Simulation summary

compound & symmetry & method & theoretical band gap [eV] \\
\hline
cubic CrMn₃ & Pm-3m, cubic & HSE & 0.00 \\